Computed values

- NbRaO3 (space group Pm-3m, #221): r2SCAN reflectivity (450 nm) 5 %, reflectivity (550 nm) 1 %, reflectivity (633 nm) 69 %, reflectivity (650 nm) 75 %
- ZrAu3 (space group Pmmn): vdW-DF2 average DOS within approximately ±0.2 eV of the Fermi level 0.635 states/eV per atom
- RhCa4Ba2 (space group I4/mmm, #139): r2SCAN ΔEf -0.10 eV per atom
- alpha-magnesium orthogermanate, Mg antisite on the Ge site: r2SCAN with HSE06 band edges (remark: further charges may be stable) unpaired electron number in the q = 0 state 2, unpaired electron number in the q = -1 state 1, unpaired electron number in the q = -2 state 0.00
- ZnNi3Ca2As4 (space group P-4m2, #115): r2SCAN real part of the dielectric function at 633 nm -0.04, imaginary relative permittivity (2nk) at 633 nm 6.5
- cubic diamond (carbon): SCAN bulk modulus B0 467 GPa [experiment: bulk modulus 460 GPa (diamond)]
- AgNa2Sb (space group Cmcm, #63): r2SCAN+rVV10 B/G ratio 1.67, vl 3.38 km s⁻¹, transverse speed of sound 1.95 km s⁻¹, average sound velocity 2.17 km s⁻¹, TD 219 K, lower limit of lattice thermal conductivity 0.47 W/(m·K)
- Rh5Ca2B4(010) surface (space group Fmmm, #69): r2SCAN E_surf 1.63 J/m2